First-principles data

Calculations on Sc$_4$Mn$_4$Pb$_3$Si in I4mm with HSE06 yield a cell volume V of 508.8 Å³ and a number of formula units Z of 2. Calculations on YCd$_3$ in Fm$\bar{3}$m with HISS yield a cell volume V of 366.3 Å³ and a number of atoms in the cell of 16. With RPBE, we obtain for ordered AlP$_{0.5}$As$_{0.5}$ in P$\bar{4}$m2 a cell volume V of 91.09 Å³ and a number of atoms in the cell of 4. Calculations on BaLaMgAsO$_6$ in P4$_2$/mmc with r²SCAN yield a cell volume V of 239.4 Å³ and a number of formula units Z of 2. With PET-OMAD-S (machine-learned potential), we obtain for zincblende SnGe a cell volume V of 228.2 Å³ and a number of formula units Z of 4. With rSCAN, we obtain for SrAg$_2$Te$_2$ in P$\bar{3}$m1 a cell volume V of 147.2 Å³, a number of formula units Z of 1 and a volume per atom of 29.44 Å³. Calculations on Bi$_2$Sb$_2$Se$_3$Te$_3$ in Pm with PET-OMAD-S+D3(BJ) (machine-learned potential) yield a cell volume V of 279.8 Å³ and a number of formula units Z of 1. Calculations on VNb$_2$ in I4/mmm with r²SCAN yield a cell volume V (Z = 2) of 98.80 Å³.